Calculated properties

Sr4Se3 (space group R-3m, no. 166) / G0W0 from r²SCAN / band narrowing at E_F from r2SCAN to G0W0 -9 % / G0W0 occupied bandwidth (r2SCAN starting point) 1.96 eV / quasiparticle residue Z_F at the Fermi surface in G₀W₀ starting from r2SCAN 0.62